DFT results

r2SCAN with HSE06 band edges predicts that O-site N in Hf3Sr2O8 in C2/m, #12 (most favourable growth environment for this defect, position 4i, (x, y, z) = (0.1, 0, 0.41)) (remark: further charges may be stable) has an E_form at the VBM (q = 0) of 2.19 eV and an E_form at the VBM (q = -1) of 4.30 eV.
r2SCAN with HSE06 band edges gives an O vacancy defect in Be2Na4K2O5 in P4_2/mnm, #136 (under growth conditions most conducive to the defect, on the 2a site at (0, 0, 0)) (remark: further charges may be stable) an E_form at the VBM (q = +2) of -2.79 eV, an E_form at the VBM (q = +1) of -0.72 eV and an E_form at the VBM (q = 0) of 2.42 eV.
r2SCAN with HSE06 band edges gives an As antisite on the P site in Be2Ge2As3P in C2, #5 (at the allowed chemical potentials that minimize its formation energy) an E_form at the VBM (q = 0) of -0.02 eV.
r2SCAN+rVV10 with HSE06 band edges predicts that Mg-site Mn in ordered MgTe0.5Se0.5 in P3m1, #156 (1b site (1/3, 2/3, 0.46), under the growth conditions most favorable for the defect) has an E_form at the VBM (q = -1) of 3.38 eV.
r2SCAN+rVV10 with HSE06 band edges predicts that S-site Br in ScAgP2S6 in P-31c, #163 (at the allowed chemical potentials that minimize its formation energy) (remark: further charges may be stable) has an E_form at the VBM (q = +1) of 0.05 eV, an E_form at the VBM (q = 0) of 1.62 eV and an E_form at the VBM (q = -1) of 3.18 eV.
r2SCAN+rVV10 with HSE06 band edges gives a Sc vacancy defect in ScTbRb2Te4 in P2/m, #10 (at the allowed chemical potentials that minimize its formation energy) (remark: further charges may be stable) an E_form at the VBM (q = +3) of 2.46 eV, an E_form at the VBM (q = +2) of 2.03 eV, an E_form at the VBM (q = +1) of 1.86 eV, an E_form at the VBM (q = -1) of 3.16 eV, an E_form at the VBM (q = -2) of 3.50 eV and an E_form at the VBM (q = -3) of 4.46 eV.
r2SCAN with HSE06 band edges predicts that Y-site Cr in NaYPO4F in C2/m, #12 (at the allowed chemical potentials that minimize its formation energy) (remark: further charges may be stable) has an E_form at the VBM (q = +3) of 1.96 eV, an E_form at the VBM (q = +2) of 1.51 eV, an E_form at the VBM (q = +1) of 1.10 eV, an E_form at the VBM (q = 0) of 2.25 eV, an E_form at the VBM (q = -1) of 6.22 eV and an E_form at the VBM (q = -2) of 12.99 eV.
r2SCAN with HSE06 band edges predicts that Al on Mg's site in corundum-type Mg4Ta2O9 in P-3c1 (site 4d at 1/3 2/3 0.31, in the growth that favours it most) (remark: further charges may be stable) has an E_form at the VBM (q = +1) of -3.77 eV, an E_form at the VBM (q = 0) of 1.09 eV and an E_form at the VBM (q = -1) of 7.06 eV.